compound & symmetry & method & magnetic moment [μB per atom] \\
\hline
tetragonal Nb$_{7}$O$_{11}$ & P$\bar{4}$m2 & r2SCAN & 0.0 \\
tetragonal FrBaSb & P4/nmm & r2SCAN+rVV10 & 0.0 \\
Bi2Ge5As2Te11 & R3m & r2SCAN+rVV10 & 0.0 \\
monoclinic cobaltic fluoride & C2/c & PBE+U & 0.0 \\
orthorhombic CsPaS$_{3}$ & Pnma & r2SCAN+rVV10 & 0.0 \\
hexagonal ZnFe$_{6}$O$_{7}$ & P$\bar{6}$ & r2SCAN+U & 0.0 \\
orthorhombic BaLaCuS$_{3}$ & Cmcm & PBE & 0.0 \\
tetragonal BaCdAsF & P4/nmm & r2SCAN & 0.0 \\